DFT results

MgTi [Cmme] by PBEsol+DMFT -> electronic heat capacity coefficient γ 3.320 mJ/(mol K²)
ScRuNiZn [Pmmm] by PBEsol+DMFT -> electronic heat capacity coefficient γ 5.024 mJ/(mol K²)